First-principles data

Within r2SCAN meta-GGA, substitutional N on the O site (N$_{\mathrm{O}}$) in O$_{66.67}$Ti$_{33.33}$ glass (arithmetic mean over sites) (remark: the same calculation in HSE06 failed its lab check; a learned potential made the glass) is found to have an E(+/0) - E$_{VBM}$ of 1.94 eV, an E(0/-) - E$_{VBM}$ of 1.21 eV and an E(+/-) - E$_{VBM}$ of 1.57 eV.
C$_{18}$H$_{13}$BrN$_2$O$_2$ [Pc] was studied in r2SCAN+rVV10, where its nitrogen 2p occupation number per atom equals 3.3, its normalized first moment of the occupied N 2p projected density of states about the VBM equals -5.82 eV, its bromine 4p occupation number per atom equals 5.0 and its normalized first moment of the occupied Br 4p projected density of states about the VBM equals -3.07 eV.
InAl4As4Sb [I-4m2] (on the lattice of GaAl4As4Sb) was studied in HSE06 hybrid DFT, where its calculated bandgap equals 1.73 eV.
RuSi$_{64}$ [P$\bar{4}$3m] was studied in r2SCAN meta-GGA, where its ruthenium electric field gradient (V$_{zz}$) equals 0.09 ×10²¹ V/m², its η$_Q$(Ru) equals 0.00, its magnitude of C$_Q$(Ru) equals 0.996 MHz and its highest Ru NQR frequency equals 0.299 MHz.
Within r2SCAN+rVV10, Cd$_3$Zn$_2$TeSe$_4$ [Imm2] (for T = 300 K) is found to have a median free path ℓ of the phonons that carry heat of 90 nm, a median group speed of heat-conducting phonon modes of 1.8 km s⁻¹ and a τ$_{median}$ of heat-conducting phonons of 52 ps.
amorphous As40Ge18Se42 was studied in r2SCAN+rVV10 (remark: a learned potential made the glass), where its harmonic specific heat at 100 K equals 0.219 J g⁻¹ K⁻¹, its harmonic specific heat at 150 K equals 0.267 J g⁻¹ K⁻¹, its harmonic specific heat at 200 K equals 0.290 J g⁻¹ K⁻¹, its harmonic specific heat at 250 K equals 0.302 J g⁻¹ K⁻¹, its harmonic specific heat at 300 K equals 0.309 J g⁻¹ K⁻¹ and its harmonic specific heat at 400 K equals 0.317 J g⁻¹ K⁻¹.
Within r2SCAN meta-GGA, Sc3AsO7 [C2221] is found to have a dω/dP of the highest-frequency phonon of 4.7 cm-1/GPa, a mode Grüneisen parameter of the highest-frequency phonon of 0.99, a lowest Grüneisen parameter among modes from 50 cm-1 upward of -5.6 and a bulk modulus B of 184 GPa.
Within r2SCAN+rVV10, NaHg$_2$F$_8$ [C2/m] is found to have a total magnetic moment per atom of 0.00 μB/atom.
Within r2SCAN with spin–orbit coupling, Na$_2$CrVSe$_4$ [P2/m] is found to have an orbital magnetic moment of vanadium with spins along the b axis of -0.035 Bohr magnetons.
Sm$_2$RhGe$_3$ [Fmmm] was studied in r2SCAN meta-GGA (remark: 4f moments left out), where its total magnetic moment per atom equals 0.00 μB/atom.
Within r2SCAN+rVV10 shifted to the HSE06 gap, LiBeGaCl$_4$ [P2$_1$/m] is found to have a real part of the refractive index at 589 nm with the electric field 6° off the a axis of 1.88, an index of refraction for b-polarized light (589 nm) of 1.90 and an index of refraction at 589 nm almost perpendicular to the ab-plane of 1.94.
Within r2SCAN+rVV10, In3Te4 [P-43m] is found to have an indium electric field gradient (V$_{zz}$) of 2.42 ×10²¹ V/m², a η$_Q$(In) of 0.00, a magnitude of C$_Q$(In) of 45.2 MHz, a highest In NQR frequency of 7.53 MHz, a tellurium electric field gradient (V$_{zz}$) of -21.1 ×10²¹ V/m² and a η$_Q$(Te) of 0.00.
Within r2SCAN, with independent particles, Sc$_2$SnO [Pnma] is found to have a film extinction coefficient at 248 nm of 1.93 and a n (film, λ = 248 nm) of 1.71.
Within r2SCAN meta-GGA, Y5Al3 [P63/mcm] is found to have an Y 4d partial density of states at the Fermi level per eV per Y atom of 1.22 and an Al 3p partial density of states at the Fermi level per eV per Al atom of 0.96.
Within r2SCAN meta-GGA, Y2CuB4O10 [P21/c] is found to have an rms displacement of B along the a axis at 298 K of 0.059 angstrom, an rms displacement u$_{rms}$ of B along [010] at T = 298 K of 0.063 angstrom, an rms thermal displacement of B atoms parallel to c at 298 K of 0.058 angstrom, an rms displacement of O along the a axis at 298 K of 0.064 angstrom, an rms displacement u$_{rms}$ of O along [010] at T = 298 K of 0.069 angstrom and an rms thermal displacement of O atoms parallel to c at 298 K of 0.064 angstrom.
NiIn$_2$ [Fm$\bar{3}$m] was studied in r2SCAN meta-GGA (remark: metallic, and in good metals electrons carry most of the heat), where its electronic thermal conductivity from the Wiedemann–Franz law at 300 K equals 150 W m-1 K-1, its B/G equals 2.27, its speed of longitudinal sound waves equals 4.23 km s⁻¹, its shear wave velocity equals 2.23 km s⁻¹, its mean acoustic wave velocity equals 2.49 km s⁻¹, its Debye temperature θ$_D$ equals 276 K and its minimal lattice thermal conductivity (k$_{min}$) equals 0.67 W m-1 K-1.
Within r2SCAN meta-GGA, MnFe2Pd [Immm] is found to have a maximum on-site magnetic moment of 3.76 Bohr magnetons, a saturation magnetisation μ_0M_s of 2.16 T and a magnitude of the spin polarization at the Fermi level of 32 %.
A nanosheet of Cu$_2$TeCl$_6$ [R$\bar{3}$] (1 layer thick) was studied in DFT-LDA, where its valence band maximum below the vacuum level equals 6.26 eV.
Within r2SCAN+rVV10, Rb2La2USe6 [C2/m] is found to have a uranium 5f occupation number per atom of 2.9, a normalized first moment of the occupied U 5f projected density of states about the VBM of -0.57 eV, a selenium 4p occupation number per atom of 4.7 and a normalized first moment of the occupied Se 4p projected density of states about the VBM of -2.05 eV.
Within r2SCAN meta-GGA, IrPd$_2$Ga$_8$ [C2/m] is found to have an interband contribution to ε$_2$ at 3 eV of 16 and an interband contribution to ε$_2$ at 5 eV of 9.2.
Within r2SCAN+rVV10, K$_2$MnZr$_2$Te$_6$ [C2/m] is found to have a formation energy relative to the convex hull of 26 meV per atom, a cohesive energy of 3.98 eV per atom, a crystallographic density D$_x$ of 4.83 g/cm³ and a formation energy E$_f$ calculated with spin–orbit coupling (SOC) of -1.035 eV per atom.
Within BEEF-vdW, LiMnSbO [Pmma] (on the lattice of LiMnAsO) is found to have a total magnetic moment per atom of 0.00 μB/atom.
Within DFT (PBEsol), BaSrLa$_4$Mg$_2$O$_{10}$ [I422] is found to have a G$_{VRH}$ of 57.31 GPa, an aggregate Young's modulus Y (VRH) of 146.9 GPa, a second-order elastic constant C$_{11}$ of 188.7 GPa, a second-order elastic constant C$_{12}$ of 72.22 GPa and a second-order elastic constant C$_{13}$ of 71.99 GPa.
An O monovacancy (V$_{\mathrm{O}}$) in LaBiO$_4$ [C2/c] (8f site at (0.16, 0.29, 0.66)) was studied in HSE06 hybrid DFT (remark: further charges may be stable), where its E(2+/0) - E$_{VBM}$ equals 1.32 eV and its E$_{CBM}$ - E(2+/0) equals 1.13 eV.
Within HSE06 hybrid DFT, LiCuSnO4 [C2/m] is found to have a calculated bandgap of 2.36 eV.
Within r2SCAN meta-GGA, La4YAu5 [P4/mmm] is found to have a gold 5d occupation number per atom of 9.6 and a band center ε_5d − E$_F$ of occupied Au states of -4.88 eV.
dolomite-type BaTi(BO$_3$)$_2$ was studied in HSE06 hybrid DFT, where its calculated smallest valence-to-conduction band separation at the same k-point equals 4.24 eV.
Within r2SCAN meta-GGA, La6ZnGe [I4/mmm] is found to have a small-sphere absorption in water over the 400–700 nm range of 15 μm²/μm³ and a small-sphere absorption in water over the 700–1350 nm range of 3.4 μm²/μm³.
Within PET-OMat-S (machine-learned potential), Ti2NiH2 [I4/mmm] is found to have a lowest optical phonon frequency at Γ (imaginary shown as negative) of 166.4 cm⁻¹.
Within r2SCAN meta-GGA, Ta2NbZn [P4/mmm] is found to have a magnitude of C$_Q$(Nb) of 39.2 MHz, a highest Nb NQR frequency of 6.54 MHz, a zinc electric field gradient (V$_{zz}$) of -2.69 ×10²¹ V/m², a η$_Q$(Zn) of 0.00, a magnitude of C$_Q$(Zn) of 7.95 MHz and a highest Zn NQR frequency of 2.38 MHz.
In4SnSe4 [Pa-3] was studied in r2SCAN+rVV10 shifted to the HSE06 gap, where its RI (long-wavelength limit) equals 2.96, its high-frequency dielectric constant equals 8.78, its n at 589 nm equals 3.46, its threshold energy for direct absorption of 1 per micrometer equals 1.75 eV, its calculated onset energy in excess of the band gap E$_g$ equals 0.03 eV and its threshold energy for direct absorption of 10 per micrometer equals 2.54 eV.
SrAl$_2$TiO$_6$ [R$\bar{3}$] was studied in r2SCAN meta-GGA, where its formation enthalpy equals -3.29 eV per atom.